First-principles data

Li6CoBr6Cl2 (space group R-3m) | r2SCAN+U | m_h (∥ ab): 1.8 m_0 | hole effective mass along the c axis: 1.8 m_0
hexagonal BaZnOSe (space group P6_3mc) | r2SCAN | density: 5.37 g/cm3 | E_hull (compound itself excluded from the hull): 38 meV/atom | crystal binding energy relative to isolated atoms: 4.19 eV per atom
rhombohedral NaRhSeS (space group R3m) | r2SCAN shifted to the HSE06 gap | ordinary-ray index of refraction at a wavelength of 589 nm: 4.21 | refractive index at 589 nm for light polarized along c: 3.51
monoclinic In4AlAs2Sb3 (space group Cm) | LDA | average volume per atom: 30.0 Å³/atom